{"compound": "sodalite-type Mg4P6N12S", "method": "DFT-r2SCAN", "conventional cell volume [Å³]": 569.0, "number of atoms in the cell": 46}
{"compound": "Al5InN6", "space_group": "C2/m", "method": "PET-MAD-S 1.6 (machine-learned potential)", "unit cell volume (Z = 2) [Å³]": 217.2, "volume per atom [Å³]": 9.049}
{"compound": "GaO", "space_group": "Imm2", "method": "r2SCAN+rVV10", "unit-cell volume [Å³]": 120.6, "number of atoms in the cell": 8}
{"compound": "ZrHfSe10", "space_group": "Amm2", "method": "rVV10", "cell volume V [Å³]": 647.7, "number of formula units Z": 2}
{"compound": "Sc6Ru5Sn", "space_group": "Immm", "method": "r2SCAN+D3(BJ)", "unit cell volume (24 atoms) [Å³]": 404.6}
{"compound": "BaAs2", "space_group": "P2_1/m", "method": "DFT-r2SCAN", "conventional cell volume (Z = 2) [Å³]": 175.8}
{"compound": "PtPdK4S4", "space_group": "Cm", "method": "AM05", "unit cell volume [Å³]": 497.3, "number of atoms in the cell": 20}
{"compound": "ZnCa5O6", "space_group": "C2/m", "method": "rigid-ion Morse (force field)", "unit cell volume [Å³]": 309.7, "number of atoms in the cell": 24}
{"compound": "ordered InSe0.5S0.5", "space_group": "Pmn2_1", "method": "DFT-PBEsol", "cell volume V [Å³]": 195.6, "number of atoms in the cell": 8}
{"compound": "KAsO3", "space_group": "R-3", "method": "DFT-r2SCAN", "volume of the unit cell (hexagonal axes) [Å³]": 1563, "number of formula units Z": 18}
{"compound": "IrLa2O6", "space_group": "P2_1/c", "method": "DFT-r2SCAN", "conventional cell volume [Å³]": 264.1, "number of formula units Z": 2}
{"compound": "Mo6CaSe4S4", "space_group": "P1", "method": "DFT-r2SCAN", "unit-cell volume [Å³]": 300.9, "number of formula units Z": 1, "volume per atom [Å³]": 20.06}
{"compound": "InZnBaP2", "space_group": "R-3m", "method": "DFT-r2SCAN", "unit cell volume (hexagonal axes) [Å³]": 753.3, "number of formula units Z": 6}
{"compound": "9R Li", "space_group": "R-3m", "method": "DFT-r2SCAN", "unit cell volume (hexagonal axes) [Å³]": 188.9, "number of atoms in the cell": 9}
{"compound": "Al5Cu3NiRu", "space_group": "P4mm", "method": "r2SCAN+rVV10", "unit-cell volume [Å³]": 126.9, "number of formula units Z": 1}
{"compound": "Cr5CuS8", "space_group": "F-43m", "method": "DFT-r2SCAN", "cell volume [Å³]": 985.0, "number of atoms in the cell": 56}
{"compound": "AlLaH6", "space_group": "R-3m", "method": "DFT-r2SCAN", "unit-cell volume (hexagonal axes) [Å³]": 232.6, "number of atoms in the cell": 24}
{"compound": "antifluorite Mg2Si", "method": "DFT-PBE", "cell volume (12 atoms) [Å³]": 258.9}
{"compound": "BiSbO4", "space_group": "I4_1/a", "method": "PET-MAD-S 1.6 (machine-learned potential)", "cell volume V (Z = 4) [Å³]": 327.2}
{"compound": "ordered NbSi0.75Ge0.25Te", "space_group": "I-42m", "method": "rVV10", "unit cell volume [Å³]": 527.8, "number of atoms in the cell": 24, "volume per atom [Å³]": 21.99}
{"compound": "Y3La4SrTe8", "space_group": "R-3m", "method": "r2SCAN+rVV10", "cell volume V (hexagonal axes, Z = 3) [Å³]": 1539}
{"compound": "perovskite-type Rh3SmB", "method": "PBEsol+U", "unit-cell volume [Å³]": 73.53, "number of formula units Z": 1, "volume per atom [Å³]": 14.71}
{"compound": "Hg2MgZnSe4", "space_group": "Fmm2", "method": "DFT-HSE06", "cell volume [Å³]": 863.8, "number of atoms in the cell": 32}
{"compound": "Fe4MnZnO8", "space_group": "F-43m", "method": "r2SCAN+U", "cell volume [Å³]": 612.6, "number of formula units Z": 4}
{"compound": "CdAgPdHf", "space_group": "F-43m", "method": "PET-OMAD-S (machine-learned potential)", "cell volume [Å³]": 280.6, "number of atoms in the cell": 16}
{"compound": "GaZr3C", "space_group": "Cmcm", "method": "DFT-r2SCAN", "volume of the conventional unit cell (20 atoms) [Å³]": 356.5}
{"compound": "GaYO2S", "space_group": "P4mm", "method": "DFT-r2SCAN", "volume of the unit cell (5 atoms) [Å³]": 77.07}
{"compound": "Hg2Cu4SiGeS8", "space_group": "Amm2", "method": "SevenNet-l3i5 (machine-learned potential)", "unit cell volume [Å³]": 643.5, "number of formula units Z": 2}
{"compound": "L12 Al3Sc", "method": "DFT-PBEsol", "unit cell volume [Å³]": 67.47, "number of formula units Z": 1}
{"compound": "Zn2SrCs2S4", "space_group": "C2/m", "method": "MACE-MPA-0 (machine-learned potential)", "cell volume V (Z = 2) [Å³]": 521.9}
{"compound": "Mn2PtSc3", "space_group": "P4/mmm", "method": "DFT-HSE06", "unit-cell volume [Å³]": 117.0, "number of formula units Z": 1}
{"compound": "Zn11NiLa", "space_group": "C2/m", "method": "DFT-r2SCAN", "unit cell volume [Å³]": 398.3, "number of formula units Z": 2, "volume per atom [Å³]": 15.32}